Formula; Space group; Case; Functional; Remark; Result
orthorhombic CaIn4Pt2Y; Amm2; -; r²SCAN; -; "average Bader volume per Ca atom 14.0 Å³; average Bader volume per Y atom 17.0 Å³; average Bader volume per Pt atom 27.4 Å³; average Bader volume per In atom 23.2 Å³"
rhombohedral AgScTe2; R3m; -; r²SCAN; -; atomic volume 29.3 Å3/atom
monoclinic LiRbSnTe2; C2/m; 119Sn Mössbauer spectrum; r2SCAN+rVV10; -; "isomer shift (IS) at the Sn site relative to CaSnO3 or SnO2 2.97 mm/s; quadrupole splitting (QS) at the Sn site 0.71 mm/s; electric field gradient Vzz at Sn -8.22 ×10²¹ V/m²; EFG asymmetry parameter η at the Sn site 0.54"
cubic Ni4SiZn3; Im-3m; -; r²SCAN; -; "ρ 8.39 g/cm3; formation energy with respect to competing phases 38 meV per atom; cohesion energy 3.77 eV per atom; Fermi-level density of states 0.54 per eV per atom"
monoclinic Ge2Se4Si; P21/c; at 300 kelvin; r2SCAN+rVV10; -; "median heat-carrier MFP 21 nm; median speed of heat-carrying phonons 1.6 km/s; median heat-carrier lifetime 11 ps"
rhombohedral AgBi2S6Sb; R3; -; r2SCAN and r2SCAN+rVV10; signs depend on the cell's orientation; "electronic contribution to the Pockels coefficient r33 1.38 pm/V; electronic contribution to the Pockels coefficient r22 0.90 pm/V; electronic contribution to the Pockels coefficient r13 -0.48 pm/V; electronic contribution to the Pockels coefficient r11 -1.19 pm/V; electronic contribution to the Pockels coefficient r51 -0.53 pm/V; electronic contribution to the Pockels coefficient r41 0.00 pm/V"
orthorhombic Nb2Ni3Ru3; Pmmm; -; r²SCAN; -; enthalpy of formation -0.23 eV per atom
hexagonal AsCrTi; P-62m; -; GGA-PBEsol; -; "ρ 7.11 g/cm3; Fermi-level density of states 0.56 per eV per atom"
SrCaSi; P4/nmm; -; r²SCAN; -; "per-atom electron population of the occupied Si(3p) states 4.5; centroid of the occupied Si 3p PDOS (E_VBM = 0) -0.64 eV"
monoclinic CHf4Te5; C2/m; -; r²SCAN; -; (ρλ)_max (worst transport axis) 89.1 ×10⁻¹⁶ Ω m²
Cmc21 K2S3(100) on P63/mmc Na3P(10-11); -; -; r2SCAN+rVV10; -; "work of interfacial separation 0.556 J/m²; shortest interfacial contact distance 2.24 angstrom; interfacial dipole shift 1.39 eV"
orthorhombic Ir3Ni5; Cmmm; -; r²SCAN; -; enthalpy of formation 0.05 eV per atom